r2SCAN meta-GGA gives Zn2MgSeTe2 in P3m1, trigonal a unit cell volume (Z = 1) of 169.0 Å³.
r2SCAN meta-GGA predicts that Ga(IO3)3 in P63 has a cell volume V (Z = 2) of 383.0 Å³.
GGA-PBEsol predicts that SnGe2N4 in P2_1/m, monoclinic has a conventional cell volume (Z = 2) of 192.3 Å³.
SevenNet-l3i5 (machine-learned potential) gives Mo5Al in Cmmm, orthorhombic a unit cell volume of 188.6 Å³ and a number of formula units Z of 2.
r2SCAN meta-GGA predicts that Sr3CaAl8 in R3m has a unit cell volume (hexagonal axes) of 825.8 Å³, a number of formula units Z of 3 and a volume per atom of 22.94 Å³.
r2SCAN meta-GGA gives PdRhAs in P-62m, hexagonal a volume of the unit cell of 134.0 Å³ and a number of atoms in the cell of 9.
r2SCAN meta-GGA gives GaNa5F8 in Cmmm, orthorhombic a volume of the unit cell of 387.8 Å³ and a number of atoms in the cell of 28.
r2SCAN meta-GGA predicts that C (carbon) in Fd-3m, cubic has a volume of the unit cell (8 atoms) of 45.13 Å³.
r2SCAN+D3(BJ)-ATM predicts that C14H16N2O6 in P-1, triclinic has a unit-cell volume of 326.8 Å³ and a number of atoms in the cell of 38.
GGA-PBEsol predicts that hexagonal BiRb3 has a unit cell volume of 382.2 Å³, a number of atoms in the cell of 8 and a volume per atom of 47.78 Å³.
PET-MAD-S 1.6 (machine-learned potential) predicts that Sn3Pd6Sr3AsP2 in Fmm2, orthorhombic has a unit cell volume of 1270 Å³ and a number of formula units Z of 4.
EAM (force field) gives PtPd5Co2 in I4/mmm, tetragonal a unit-cell volume (Z = 2) of 221.6 Å³ and a volume per atom of 13.85 Å³.
r2SCAN meta-GGA predicts that double perovskite Ba2ScTaO6 in Fm-3m has a volume of the conventional unit cell (Z = 4) of 558.8 Å³.
r2SCAN meta-GGA predicts that Nb3AsP2 in Cc, monoclinic has a unit cell volume (Z = 4) of 395.3 Å³ and a volume per atom of 16.47 Å³.
r2SCAN+SOC predicts that Al2PdPtLa in P4/nmm, tetragonal has a cell volume of 195.2 Å³ and a number of formula units Z of 2.
r2SCAN meta-GGA gives PdGe2 in Pnnm, orthorhombic a volume of the conventional unit cell (6 atoms) of 105.5 Å³.
BEEF-vdW predicts that In6AgCuNi4 in P2/m, monoclinic has a unit-cell volume (12 atoms) of 231.1 Å³.
GGA-PBEsol predicts that Co2PtSi6 in Immm, orthorhombic has a unit cell volume (Z = 2) of 245.4 Å³.
rSCAN predicts that NbAs (niobium arsenide) in I4_1md, tetragonal has a unit cell volume of 140.0 Å³ and a number of atoms in the cell of 8.
r2SCAN meta-GGA gives Fe2MnSi3 in Cmmm, orthorhombic a unit cell volume of 158.6 Å³ and a number of atoms in the cell of 12.
rev-vdW-DF2 gives TiSiCSn in R3m, rhombohedral a conventional cell volume (hexagonal axes, Z = 6) of 398.9 Å³ and a volume per atom of 16.62 Å³.
GGA-PBEsol predicts that Cu5Ti3 in Cmmm, orthorhombic has a conventional cell volume of 213.7 Å³ and a number of atoms in the cell of 16.
DFT-LDA predicts that BP (boron phosphide) in Fmm2, orthorhombic has a cell volume V (8 atoms) of 127.3 Å³.
GGA-PBEsol predicts that MgAgYS3 in P3m1, trigonal has a unit cell volume of 268.4 Å³ and a number of formula units Z of 2.